Calculated properties

crystal; space group; theory; result
GeSi₃; P2/m; DFT-LDA; "cell volume 160.4 Å³; number of formula units Z 2"
ordered Mg₀.₅Zn₀.₅O; C2/m; PET-OMAD-S (machine-learned potential); cell volume (16 atoms) 152.7 Å³
NiTlSe; C2/m; PET-OMat-S (machine-learned potential); cell volume (Z = 4) 278.5 Å³
nickel(II) oxide; Fm-3m; PET-OMATPES (a learned potential that was trained on r²SCAN), at its own relaxed structure and not DFT's; cell volume (Z = 4) 73.36 Å³
C₂₀H₂₄Cl₆Sn₂; P-1; r²SCAN+rVV10; "cell volume 595.4 Å³; number of formula units Z 1"
CaMg2P2; P-3m1; DFT-LDA; "cell volume (Z = 1) 102.3 Å³; volume per atom 20.47 Å³"
ordered Ge₀.₂₅Si₀.₇₅O₂; C2; SevenNet-0 (machine-learned potential); "cell volume (24 atoms) 368.7 Å³; volume per atom 15.36 Å³"
AgCl₅GaNa; C2/c; r²SCAN+rVV10; "cell volume 831.7 Å³; number of atoms in the cell 32"
C8H6IN; P-1; r²SCAN+D3(BJ); cell volume (32 atoms) 384.5 Å³
MgTe₂Zn; Pna2₁; r2SCAN meta-GGA; "cell volume 498.7 Å³; number of formula units Z 4; volume per atom 31.17 Å³"
Al₃Ga₃NSb₅; P3m1; GGA-PBE; "cell volume 328.3 Å³; number of formula units Z 1"
potassium triborate; P2₁/c; revPBE; "cell volume 1432 Å³; number of atoms in the cell 108; volume per atom 13.26 Å³"
cesium iodide; Fm-3m; DFT-LDA; cell volume (Z = 4) 413.2 Å³
CNb₂S₂; P6₃/mmc; GGA-PBE; "cell volume 183.6 Å³; number of formula units Z 2"
Mg₄O₃Te; P6₃mc; PET-MAD-S 1.6 (machine-learned potential); "cell volume 255.7 Å³; number of formula units Z 2; volume per atom 15.98 Å³"
MoN₄Ru₂Ti; P-3m1; PET-MAD-S 1.6 (machine-learned potential); cell volume (Z = 1) 78.47 Å³